With rev-vdW-DF2, we obtain for Hf1 S3 Se1 Sn1 in No. 6 a volume of the conventional unit cell (6 atoms) of 141.4 Å³.
Calculations on Al2 Dy2 Ni1 O11 Sr4 in No. 71 with r²SCAN yield a volume of the conventional unit cell of 499.6 Å³ and a number of atoms in the cell of 40.
With DFT-LDA, we obtain for Ge2Ga2S5 in P-3m1 a volume of the conventional unit cell of 163.7 Å³ and a number of formula units Z of 1.
Calculations on Co3Ru3Ge2Si in P-62m with r²SCAN+rVV10 yield a volume of the conventional unit cell (Z = 1) of 115.0 Å³.
Calculations on F2 Te1 Th1 in No. 129 with r²SCAN+rVV10 yield a volume of the conventional unit cell (8 atoms) of 171.1 Å³ and a volume per atom of 21.39 Å³.
With r²SCAN+U, we obtain for V2B2O5 in P-1 a volume of the conventional unit cell (Z = 2) of 181.4 Å³.
With GGA-PBE, we obtain for Ta1 W1 in No. 166 a volume of the conventional unit cell (hexagonal axes) of 409.3 Å³ and a number of atoms in the cell of 24.
Calculations on C1 Mo2 N3 Ti2 in No. 44 with MACE-MPA-0 (machine-learned potential) yield a volume of the conventional unit cell of 160.8 Å³ and a number of atoms in the cell of 16.
With PBE+U, we obtain for Bi3 Fe2 Ni1 O9 in No. 12 a volume of the conventional unit cell (Z = 4) of 756.0 Å³.
Calculations on cubic K2SiF6 in Fm-3m with SCAN yield a volume of the conventional unit cell of 513.4 Å³ and a number of formula units Z of 4.
Calculations on Pt6 Sb1 Y1 in No. 123 with optPBE-vdW yield a volume of the conventional unit cell (Z = 1) of 140.4 Å³.
With GGA-PBE, we obtain for CO2 in C2221 a volume of the conventional unit cell of 194.6 Å³, a number of formula units Z of 8 and a volume per atom of 8.107 Å³.
Calculations on Br3 I1 Zn2 in No. 187 with DFT-LDA yield a volume of the conventional unit cell of 171.0 Å³ and a number of formula units Z of 1.
With r²SCAN, we obtain for HfSn2 in P6222 a volume of the conventional unit cell of 200.4 Å³ and a number of atoms in the cell of 9.
With r²SCAN, we obtain for scheelite-type BaMoO4 a volume of the conventional unit cell of 401.9 Å³, a number of atoms in the cell of 24 and a volume per atom of 16.75 Å³.
Calculations on Al4 B1 In1 P6 in No. 8 with GGA-PBEsol yield a volume of the conventional unit cell of 471.1 Å³ and a number of formula units Z of 2.